Computed values

orthorhombic carbon ditelluride (space group #72) was studied in optB88-vdW, where its unit-cell volume (12 atoms) equals 405.5 Å³ and its volume per atom equals 33.79 Å³. NaCl-type copper(I) iodide was studied in LDA, where its unit-cell volume (Z = 4) equals 173.2 Å³. Within LDA, trigonal Co2 Ni1 Si2 (space group #156) is found to have a unit-cell volume (5 atoms) of 56.59 Å³ and a volume per atom of 11.32 Å³. Within r2SCAN, cubic Ca1 N1 Pd3 (space group #221) is found to have a unit-cell volume of 76.95 Å³ and a number of atoms in the cell of 5. orthorhombic Co2 Fe1 Nb3 Ti6 (space group #65) was studied in PBEsol, where its unit-cell volume equals 354.6 Å³ and its number of formula units Z equals 2. Mg4CdS5 (space group P3m1) was studied in HSEsol, where its unit-cell volume equals 186.1 Å³, its number of formula units Z equals 1 and its volume per atom equals 18.61 Å³. ZnGa2GeN4 (space group Pmn21) was studied in r2SCAN, where its unit-cell volume (Z = 2) equals 181.8 Å³ and its volume per atom equals 11.36 Å³. rhombohedral Bi2 Ru3 Ti2 (space group #160) was studied in PBEsol, where its unit-cell volume (hexagonal axes) equals 367.3 Å³ and its number of atoms in the cell equals 21.